Calculated properties

## In₃KPt in I4mm, No. 107, (001) face
r²SCAN results
remark: on the second side of (001), next to In
r2SCAN E_act for surface dissociation of H₂ (gas-phase initial state): 0.59 eV
transition-state (TS) energy for H₂ splitting at the r2SCAN level: 0.59 eV
r2SCAN energy of H₂ fragments coadsorbed on neighboring sites: 0.30 eV